According to LDA, Sn4S5Se3 (R3m) has a volume of the unit cell (hexagonal axes, 36 atoms) of 849.9 Å³.